Simulation summary

When K2GdF5 (space group Pnma) is calculated with r2SCAN, the hull distance is 0.0 meV/atom, the cohesion energy is 4.98 eV per atom and the crystallographic density D_x is 4.21 g/cm3.

When AgBrCl2 (space group No. 166) is calculated with r²SCAN+rVV10, the hull distance is 60 meV/atom, the cohesion energy is 2.20 eV per atom and the crystallographic density D_x is 4.04 g/cm3.

We ran r²SCAN+rVV10 on the rubidium lithium cerium selenide RbLiCe2Se4 (space group No. 63) and found that its hull distance is 0.0 meV/atom, its cohesion energy is 4.72 eV per atom and its crystallographic density D_x is 4.89 g/cm3.

We ran r²SCAN+rVV10 on the rubidium manganese chromium selenide RbMnCrSe3 (space group No. 11) and found that its hull distance is 31 meV/atom, its cohesion energy is 3.76 eV per atom and its crystallographic density D_x is 4.74 g/cm3.

We ran r2SCAN on AgCuF3 (space group P63/mmc) and found that its hull distance is 56 meV/atom, its cohesion energy is 3.40 eV per atom and its crystallographic density D_x is 5.45 g/cm3.

When the sodium gallium thorium chloride NaGaThCl6 (space group No. 102) is calculated with r²SCAN+rVV10, the hull distance is 102 meV/atom, the cohesion energy is 4.08 eV per atom, the crystallographic density D_x is 3.25 g/cm3 and the ΔE_f with SOC is -2.034 eV per atom.

When the cesium manganese titanium telluride Cs2MnTiTe4 (space group No. 70) is calculated with r²SCAN+rVV10, the hull distance is 12 meV/atom, the cohesion energy is 3.52 eV per atom, the crystallographic density D_x is 4.54 g/cm3 and the ΔE_f with SOC is -1.019 eV per atom.

When C13H11NO3S (space group No. 2) is calculated with r²SCAN+rVV10, the hull distance is 227 meV/atom, the cohesion energy is 5.10 eV per atom and the crystallographic density D_x is 1.56 g/cm3.

We ran r2SCAN on the terbium scandium sulfide TbScS3 (space group No. 62) (remark: 4f levels left out) and found that its hull distance is 0.0 meV/atom and its crystallographic density D_x is 4.67 g/cm3.

Measurements on SeO2 (selenolite, tetragonal, P42/mbc) find a density of 4.161 g/cm³ (299 K, X-ray diffraction). When SeO2 (space group No. 92) is calculated with r2SCAN, the hull distance is 57 meV/atom, the cohesion energy is 3.38 eV per atom and the crystallographic density D_x is 4.18 g/cm3.

When the rubidium lithium plutonium telluride RbLiPuTe3 (space group No. 63) is calculated with r²SCAN+rVV10, the hull distance is 49 meV/atom, the cohesion energy is 3.50 eV per atom, the crystallographic density D_x is 5.86 g/cm3 and the ΔE_f with SOC is -1.227 eV per atom.

We ran r²SCAN+rVV10 on HCl3 (space group No. 2) and found that its hull distance is 7 meV/atom, its cohesion energy is 1.98 eV per atom and its crystallographic density D_x is 2.01 g/cm3.

We ran r²SCAN+rVV10 on MgK2Br3F (space group No. 71) and found that its hull distance is 59 meV/atom, its cohesion energy is 3.56 eV per atom and its crystallographic density D_x is 3.33 g/cm3.

We ran r2SCAN on Be2TeS (space group I-42d) and found that its hull distance is 72 meV/atom, its cohesion energy is 3.98 eV per atom, its crystallographic density D_x is 4.06 g/cm3 and its ΔE_f with SOC is -0.766 eV per atom.

When K3SiPo3 (space group No. 12) is calculated with r²SCAN+rVV10, the hull distance is 0.0 meV/atom, the cohesion energy is 2.91 eV per atom, the crystallographic density D_x is 4.72 g/cm3 and the ΔE_f with SOC is -0.709 eV per atom.

When Ni2BiBP2O10 (phase not stated) is measured, the density is 5.37 g/cm³ (single crystal, calculated from X-ray cell). When Ni2BiBP2O10 (space group No. 11) is calculated with r²SCAN+U, the hull distance is 0.0 meV/atom, the crystallographic density D_x is 5.39 g/cm3 and the ΔE_f with SOC is -2.103 eV per atom.

We ran r²SCAN+rVV10 on AuTlPSe2S (space group No. 12) and found that its hull distance is 3 meV/atom, its cohesion energy is 3.32 eV per atom, its crystallographic density D_x is 6.80 g/cm3 and its ΔE_f with SOC is -0.251 eV per atom.

We ran r²SCAN+U on the zinc nickel fluoride ZnNiF4 (space group No. 2) and found that its hull distance is 93 meV/atom and its crystallographic density D_x is 4.92 g/cm3.

When the cadmium indium bromide CdIn2Br4 (space group No. 55) is calculated with r²SCAN+rVV10, the hull distance is 21 meV/atom, the cohesion energy is 2.65 eV per atom and the crystallographic density D_x is 4.92 g/cm3.

When LiGdC2N4 (space group No. 11) is calculated with r2SCAN, the hull distance is 11 meV/atom, the cohesion energy is 5.84 eV per atom and the crystallographic density D_x is 4.35 g/cm3.

Measurements on ScVO8Se2 (P21/c) find a density of 3.938 g/cm³ (α, calculated from X-ray cell). When ScVO8Se2 (space group No. 14) is calculated with r2SCAN, the hull distance is 7 meV/atom, the cohesion energy is 4.99 eV per atom and the crystallographic density D_x is 3.60 g/cm3.

We ran r²SCAN+rVV10 on C15H17Cl2NO2 (space group No. 2) and found that its hull distance is 217 meV/atom, its cohesion energy is 4.74 eV per atom and its crystallographic density D_x is 1.48 g/cm3.

We ran r2SCAN on the cesium barium erbium oxide CsBaErO3 (space group No. 63) (remark: 4f levels left out) and found that its hull distance is 0.0 meV/atom and its crystallographic density D_x is 6.20 g/cm3.

We ran r²SCAN+rVV10 on the sodium ytterbium cadmium antimonide Na2YbCdSb2 (space group No. 26) and found that its hull distance is 0.0 meV/atom, its cohesion energy is 2.62 eV per atom, its crystallographic density D_x is 5.89 g/cm3 and its ΔE_f with SOC is -0.706 eV per atom.